Calculated properties

| Formula | Symmetry | Method | Result |
|---|---|---|---|
| ZnAu11Sr | C2/m | DFT-r2SCAN | electrons per atom (filled shells, Au 5d) 9.8; band centre from the Fermi level (filled shells, Au 5d) -4.38 eV; electrons per atom (filled shells, Zn 3d) 10; band centre from the Fermi level (filled shells, Zn 3d) -7.70 eV |
| PuCoBaO5 | C2/c | r²SCAN+U | electrons per atom (filled shells, Ba 5p) 5.9; band centre from the valence band top (filled shells, Ba 5p) -10.96 eV; electrons per atom (filled shells, Co 3d) 7.1; band centre from the valence band top (filled shells, Co 3d) -2.89 eV; electrons per atom (filled shells, Pu 6d) 1.6; band centre from the valence band top (filled shells, Pu 6d) -3.75 eV |
| TaLaN2S | P4mm | DFT-r2SCAN | electrons per atom (filled shells, N 2p) 4.0; band centre from the valence band top (filled shells, N 2p) -2.54 eV; electrons per atom (filled shells, S 3p) 4.7; band centre from the valence band top (filled shells, S 3p) -2.85 eV |
| Sn2AuAg | P21/m | DFT-r2SCAN | electrons per atom (filled shells, Sn 5p) 2.6; band centre from the Fermi level (filled shells, Sn 5p) -3.44 eV |
| InRh2Mg2Sc5 | P4/mbm | DFT-r2SCAN | electrons per atom (filled shells, Sc 3d) 1.8; band centre from the Fermi level (filled shells, Sc 3d) -1.67 eV; electrons per atom (filled shells, Rh 4d) 8.5; band centre from the Fermi level (filled shells, Rh 4d) -2.85 eV; electrons per atom (filled shells, In 5s) 1.3; band centre from the Fermi level (filled shells, In 5s) -5.76 eV |
| SnGeTe2 | R3m | r²SCAN+rVV10 | electrons per atom (filled shells, Sn 5s) 1.9; band centre from the valence band top (filled shells, Sn 5s) -6.66 eV; electrons per atom (filled shells, Sn 5p) 2.0; electrons per atom (filled shells, Ge 4s) 1.9; band centre from the valence band top (filled shells, Ge 4s) -7.72 eV; electrons per atom (filled shells, Ge 4p) 2.2 |
| YBaKB6O12 | R3 | DFT-r2SCAN | electrons per atom (filled shells, K 3p) 6.0; band centre from the valence band top (filled shells, K 3p) -10.82 eV; electrons per atom (filled shells, Ba 5p) 5.9; band centre from the valence band top (filled shells, Ba 5p) -10.04 eV; electrons per atom (filled shells, Y 4d) 1.1; band centre from the valence band top (filled shells, Y 4d) -2.50 eV |
| TaTe4 (tantalum tetratelluride) | P4/mcc | r²SCAN+rVV10 | electrons per atom (filled shells, Ta 5d) 4.1; band centre from the Fermi level (filled shells, Ta 5d) -3.13 eV; electrons per atom (filled shells, Te 5s) 1.9; band centre from the Fermi level (filled shells, Te 5s) -11.78 eV; electrons per atom (filled shells, Te 5p) 4.1; band centre from the Fermi level (filled shells, Te 5p) -3.54 eV |
| La2Y6Mg | Pnnm | DFT-r2SCAN | electrons per atom (filled shells, La 5d) 2.7; band centre from the Fermi level (filled shells, La 5d) -1.04 eV; electrons per atom (filled shells, La 4f) 0.1; band centre from the Fermi level (filled shells, La 4f) -0.53 eV; electrons per atom (filled shells, Y 4d) 2.0; band centre from the Fermi level (filled shells, Y 4d) -0.92 eV |
| CdRhZr4 | P4/mmm | DFT-r2SCAN | electrons per atom (filled shells, Zr 4d) 3.1; band centre from the Fermi level (filled shells, Zr 4d) -1.70 eV; electrons per atom (filled shells, Rh 4d) 8.3; band centre from the Fermi level (filled shells, Rh 4d) -3.02 eV; electrons per atom (filled shells, Cd 4d) 9.9; band centre from the Fermi level (filled shells, Cd 4d) -9.05 eV |
| LaRhSi2 | Cmcm | DFT-r2SCAN | electrons per atom (filled shells, La 5d) 2.2; band centre from the Fermi level (filled shells, La 5d) -2.57 eV; electrons per atom (filled shells, La 4f) 0.2; band centre from the Fermi level (filled shells, La 4f) -1.85 eV; electrons per atom (filled shells, Rh 4d) 8.4; band centre from the Fermi level (filled shells, Rh 4d) -3.00 eV |
| Rh3Ti2Mg | P4/mmm | DFT-r2SCAN | electrons per atom (filled shells, Ti 3d) 2.7; band centre from the Fermi level (filled shells, Ti 3d) -3.13 eV; electrons per atom (filled shells, Rh 4d) 8.4; band centre from the Fermi level (filled shells, Rh 4d) -3.43 eV |